Calculations on holes in ilmenite CdTiO3 (space group R-3) with r2SCAN + spin-orbit coupling yield an absolute Seebeck coefficient S(T = 300 K) at doping level N = 1e+18 cm⁻³ of 780 μV K⁻¹, an absolute Seebeck coefficient S(T = 300 K) at doping level N = 1e+19 cm⁻³ of 581 μV K⁻¹, an absolute Seebeck coefficient S(T = 300 K) at doping level N = 1e+20 cm⁻³ of 384 μV K⁻¹ and an absolute Seebeck coefficient S(T = 300 K) at doping level N = 1e+21 cm⁻³ of 193 μV K⁻¹.